Task: estimate the r2SCAN+rVV10 result for LiTlScCl5 [C2/c, #15].
Answer: field gradient Vzz (Li) 0.041 ×10²¹ V/m², field gradient's asymmetry (Li) 0.70, quadrupole coupling size (Li) 0.040 MHz, highest NQR line (Li) 0.022 MHz, field gradient Vzz (Tl) 12.2 ×10²¹ V/m² and field gradient's asymmetry (Tl) 0.49

Q: What does r2SCAN+D3(BJ) give for Sc2GaSn3 [I4_1/amd, #141]?
A: The density of states within about 0.4 eV of the Fermi level is 0.440 states/eV per atom.

Q: What does DFT (r2SCAN) give for Sc3Sn [I4/mmm]?
A: The nearest neighbours (Sc–Sc) is 3.06 Å and the nearest neighbours (Sc–Sn) is 3.06 Å.

Q: What does hybrid DFT (HSE06) give for Na in an interstitial position (Na_i) in melt-quenched amorphous Al3NO3 (remark: this method failed its lab check in oxides; a learned potential made the glass; the carrier often lies away from the defect)?
A: The standard deviation over sites of the transition level above valence band (+1/0) is 0.41 eV.

Q: What does DFT (r2SCAN) give for Tl2SrO4 [Pnma, #62]?
A: The bulk over shear modulus is 2.63, the longitudinal sound speed is 4.39 km/s, the transverse sound speed is 2.21 km/s, the mean sound speed is 2.47 km/s, the Debye temperature is 302 K and the minimum lattice thermal conductivity is 0.82 W/(m K).

Task: estimate the r2SCAN+U result for Ni6OF11 [P1, #1].
Answer: field gradient Vzz (O) 16.8 ×10²¹ V/m², field gradient's asymmetry (O) 0.13, quadrupole coupling size (O) 10.4 MHz and highest NQR line (O) 3.11 MHz

Q: What does r2SCAN+U give for Zn2MnO3 [Cc, #9]?
A: The density is 5.25 g/cm³ and the energy above competing phases is 12 meV/atom.

Task: estimate the r2SCAN with HSE06 band edges result for Ga on the Ca site (GaCa) in monoclinic monocalcium gallate (site 4e, (x, y, z) = (0.46, 0.24, 0.15), μ limit with the lowest defect E_form) (remark: further charges may be stable).
Answer: formation energy with Fermi level at valence band top (charge +1) -1.93 eV, formation energy with Fermi level at valence band top (charge 0) 2.05 eV and formation energy with Fermi level at valence band top (charge -1) 6.03 eV

Q: What does r2SCAN+rVV10 give for cubic MgPd(110) on top of M'-GdTaO4(010)?
A: The shortest distance across is 2.06 Å and the interface dipole is 0.62 eV.

Task: estimate the r2SCAN+SOC result for Au2CuSn [P4/mmm].
Answer: formation energy 0.0 eV/atom

Q: What does r2SCAN+rVV10 with HSE06 band edges give for an In substitutional on Cd (InCd) in ordered Cd0.5Zn0.5Te [Cm, #8] (2a site at x = 0, y = 0, z = 0, growth conditions giving the lowest defect formation energy)?
A: The formation energy with Fermi level at valence band top (charge +1) is -0.69 eV and the formation energy with Fermi level at valence band top (charge -1) is 2.64 eV.

Task: estimate the r2SCAN + spin-orbit coupling result for Li5MnBr8 [Cmmm, #65].
Answer: magnetic anisotropy constant 0.22 MJ/m³ and magnetic anisotropy energy 0.45 meV per magnetic atom

Task: estimate the DFT (PBEsol) result for MnAuF6 [R-3, #148].
Answer: density of states within about 0.2 eV of the Fermi level 0.593 states/eV per atom, spin polarisation near the Fermi level 98.49 % and largest spin moment on one atom 2.706 μB

Q: What does r2SCAN with HSE06 band edges give for Pr incorporated on the Cu sublattice in tetragonal CuBO2 [I-42d] (growth conditions giving the lowest defect formation energy) (remark: further charges may be stable)?
A: The formation energy with Fermi level at valence band top (charge +2) is 2.20 eV.

Task: estimate the DFT (r2SCAN) result for Ba2Pd6GaP [R-3m, #166].
Answer: field gradient Vzz (Ba) -4.37 ×10²¹ V/m², field gradient's asymmetry (Ba) 0.00, quadrupole coupling size (Ba) 24.9 MHz, highest NQR line (Ba) 12.5 MHz, field gradient Vzz (Ga) -16.0 ×10²¹ V/m² and field gradient's asymmetry (Ga) 0.00

Q: What does DFT (r2SCAN) give for YMg2Rh4Sn [R-3m, #166]?
A: The field gradient Vzz (Sn) is -3.58 ×10²¹ V/m² and the field gradient's asymmetry (Sn) is 0.00.

Q: What does r2SCAN+rVV10 give for LiAgF4 [C2/c]?
A: The density is 4.54 g/cm³, the energy above competing phases is -48 meV/atom and the cohesive energy is 3.29 eV/atom.

Q: What does DFT (r2SCAN) give for LaCu3S3 [R-3]?
A: The energy above hull is 38 meV/atom, the cohesive energy is 4.53 eV/atom and the density is 5.37 g/cm³.

Task: estimate the HSE06 + spin-orbit coupling result for free carriers (electrons) in B1 lead monotelluride.
Answer: Seebeck coefficient at 900 K (doping 1e+18 per cm³) -30 μV/K, Seebeck coefficient at 900 K (doping 1e+19 per cm³) -130 μV/K and Seebeck coefficient at 900 K (doping 1e+20 per cm³) -123 μV/K

Q: What does r2SCAN + spin-orbit coupling give for free carriers (electrons) in NaInSe2 [R-3m, #166]?
A: The Seebeck coefficient at 300 K (doping 1e+18 per cm³) is -467 μV/K, the Seebeck coefficient at 300 K (doping 1e+19 per cm³) is -272 μV/K, the Seebeck coefficient at 300 K (doping 1e+20 per cm³) is -105 μV/K and the Seebeck coefficient at 300 K (doping 1e+21 per cm³) is -29 μV/K.

Q: What does r2SCAN+rVV10 give for wurtzite-derived Mg2SbN3?
A: The magnetic moment is 0.0 μB/atom.

Task: estimate the DFT (PBEsol) result for TlCrF6 [R-3, #148] (under biaxial strain of -0.75% in the (0001) plane).
Answer: lattice constant a 5.076 Å, lattice constant c 14.31 Å, density 5.779 g/cm³, mean distance to the nearest neighbour 1.932 Å, shortest distance from F to its first shell of neighbours 1.894 Å and longest distance from F to its first shell of neighbours 1.894 Å

Task: estimate the DFT (r2SCAN) result for Na3Tl3PbCl8 [R-3m, #166].
Answer: r2SCAN gap without the coupling 3.28 eV

Task: estimate the HSE06+D3(BJ) result for CdI2-type silicon(IV) sulfide [P-3m1, #164] (remark: doubtful: it includes the strain energy of another functional's geometry).
Answer: energy relative to the P6322 structure -310.7 meV/atom

Task: estimate the r2SCAN+rVV10 result for fcc Ag(110) on top of Heusler Co2MnSn(110).
Answer: work of separation 2.39 J/m², shortest distance across 2.59 Å and contact potential -0.411 eV

Q: What does PET-OMAD-S (machine-learned potential) give for Zr3Ti3Sn2Si [P-62m, #189] (remark: without LO-TO splitting)?
A: The highest zone-center phonon is 428 cm-1.

Q: What does r2SCAN+rVV10 with HSE06 band edges give for hexagonal TiB2(0001) deposited on tetragonal HfO2(001) (remark: this method failed a lab check: a barrier's change between two metals on one substrate)?
A: The electron barrier is 1.07 eV and the hole barrier is 5.24 eV.

Q: What does r2SCAN+rVV10 give for cubic HfN(100) on top of rhombohedral CuInO2(01-12)?
A: The shortest distance across is 2.13 Å and the interface dipole is -1.53 eV.

Q: What does r2SCAN+rVV10 give for Rb4ZrSe4 [P4_2/nmc, #137]?
A: The elongation of the equilibrium shape is 1.91, the flatness of the equilibrium shape is 1, the share of the equilibrium shape on its main form of face is 73 %, the mean surface energy of the equilibrium shape is 0.23 J/m², the formation energy of a 5 nm particle is -1.427 eV per atom and the sphericity of the equilibrium shape is 0.827.

Task: estimate the r2SCAN+rVV10 result for Cs3KCu2As2 [Pm].
Answer: electrons per atom (filled shells, As 4s) 1.7, band centre from the valence band top (filled shells, As 4s) -9.89 eV, electrons per atom (filled shells, As 4p) 4.6 and band centre from the valence band top (filled shells, As 4p) -1.63 eV

Q: What does DFT (r2SCAN) give for a Cd substitutional on Al (CdAl) in In5AlP4As2 [Pm, #6] (1 of 4 replaced)?
A: The computed widest gap near the Fermi level is 0.957 eV and the computed gap between filled and empty levels is 0.000 eV.

Task: estimate the r2SCAN+U+rVV10 shifted to the HSE06 gap result for KSrVCl6 [P-31c, #163].
Answer: onset of direct absorption at 1 per μm 3.18 eV, computed onset above band gap 0.11 eV, onset of direct absorption at 10 per μm 4.58 eV, direct absorption at 589 nm 0.00 per μm and efficiency of an ideal solar cell 0.5 μm thick by direct absorption 0.8 %